Calculated properties

MgIrCu [Imma] by r2SCAN meta-GGA -> magnitude of the Ir spin magnetic moment with spin-orbit coupling 0.20 μB, net spin magnetisation including spin-orbit coupling 0.20 μB per formula unit